{"compound": "monoclinic PuSrRa2O6", "space_group": "P2_1/c", "method": "r²SCAN+U", "formation energy from the elements [eV per atom]": -3.0}